InGa7N8 (space group Cm) was studied in r²SCAN, where its mean static relative permittivity ε_s equals 10.3, its average polar phonon energy equals 88 meV and its average phonon energy equals 51 meV.